Within r2SCAN+rVV10, hexagonal Zn(0001)/fcc Rh(111) is found to have an interfacial work of separation of 4.05 J m⁻², a shortest interatomic distance across the interface of 2.59 Å and a work function of Zn minus that of Rh of -0.901 eV.

orthorhombic CsS(101)/monoclinic BaBiO3(111) was studied in r2SCAN+rVV10, where its interfacial work of separation equals 0.317 J m⁻², its shortest interatomic distance across the interface equals 2.83 Å and its interface dipole potential equals -2.13 eV.

monoclinic TaSb2(10-1)/rhombohedral YOF(0001) was studied in r2SCAN+rVV10 (remark: this method failed a lab check: work of separation), where its interfacial work of separation equals 0.25 J m⁻².

Within r2SCAN+rVV10, pyrite-type RuTe2(100)/TiO2(100) [P42/mnm], fit 2 is found to have an interfacial work of separation of 0.497 J m⁻², a shortest interatomic distance across the interface of 2.45 Å and an interface dipole potential of -0.615 eV.

Within r2SCAN+rVV10, orthorhombic Ag3Sn(100)/columbite CaNb2O6(100) (remark: this method failed a lab check: work of separation) is found to have an interfacial work of separation of 0.587 J m⁻².

Within r2SCAN+rVV10, Ag(111) on top of Ta2C(01−12) is found to have an interfacial work of separation of 2.56 J m⁻², a work of adhesion (limited to the metal's work of cohesion) of 2.48 J m⁻², a θc of 0 ° and a film–substrate separation of 2.03 Å.

Within r2SCAN+rVV10, Cmcm ZrSi2(001) on I-42m Cu2CdGeTe4(110) (remark: this method failed a lab check: work of separation) is found to have an interfacial work of separation of 1.19 J m⁻².

bcc Mo(110)/rhombohedral InGaZnO4(11-20) was studied in r2SCAN+rVV10 (remark: this method failed a lab check: work of separation), where its interfacial work of separation equals 2.41 J m⁻².

Within r2SCAN+rVV10, P-3m1 Ge2Sb2Te5(0001) on P42/nmc ZrO2(101) is found to have an interfacial work of separation of 0.329 J m⁻², a shortest interatomic distance across the interface of 3.21 Å and an interface dipole potential of -0.117 eV.

rock-salt ThSe(100)/fcc Au(100) was studied in r2SCAN+rVV10, where its interfacial work of separation equals 2.28 J m⁻², its shortest interatomic distance across the interface equals 3.00 Å and its work function of ThSe minus that of Au equals -2.43 eV.

cubic MgS(100)/cubic GeTe(100) was studied in r2SCAN+rVV10, where its interfacial work of separation equals 0.36 J m⁻², its shortest interatomic distance across the interface equals 3.16 Å and its interface dipole potential equals -0.27 eV.

tetragonal FePt(001)/tetragonal MnF2(100) was studied in r2SCAN+rVV10 (remark: this method failed a lab check: work of separation), where its interfacial work of separation equals 1.19 J m⁻².